First-principles data

AMSET in r2SCAN predicts that NdLiO2 in P2_1/c (temperature: 300, carriers: electrons, doping: 19) has a mobility of electrons at 300 K by AMSET of 19 cm²/(V s), a Seebeck coefficient with 10¹⁹ electrons per cm³ at 300 K by AMSET of -336 μV/K and a peak power factor with electrons at 300 K by AMSET of 9.6 μW/(cm K²).